Calculated properties

monoclinic AgZnGaTe$_3$ (space group Cm, monoclinic); r2SCAN+rVV10; incompressibility 50 GPa
orthorhombic C$_9$H$_{11}$ClCuN$_6$ (space group Pmn2$_1$, orthorhombic); r2SCAN+rVV10; incompressibility 18 GPa
orthorhombic Mg$_2$Rh$_5$B$_4$ (space group Fmmm, orthorhombic); DFT (r2SCAN); incompressibility 178 GPa
orthorhombic PrZn$_2$ (space group Imma, orthorhombic); DFT (r2SCAN); incompressibility 56 GPa
MnSb2F12 (space group P-1); r2SCAN+U+rVV10; incompressibility 21 GPa
monoclinic FeIr$_5$ (space group Cm, monoclinic); DFT (r2SCAN); incompressibility 329 GPa
Sc6Li2CdGa3 (space group Immm); DFT-PBEsol; incompressibility 71 GPa
orthorhombic Ti$_2$O (dititanium oxide) (space group Cmcm, orthorhombic); DFT (r2SCAN); incompressibility 187 GPa
monoclinic Ca$_2$Mg$_3$Cu$_2$Ga (space group Cm, monoclinic); DFT (r2SCAN); incompressibility 42 GPa
MgPtPd2 (space group P4/mmm); hybrid DFT (HSE06); incompressibility 155 GPa
C14 TiMn$_2$; DFT (r2SCAN); incompressibility 87 GPa
cubic Ni$_4$Ga$_3$Si (space group Im$\bar{3}$m, cubic); DFT (r2SCAN); incompressibility 188 GPa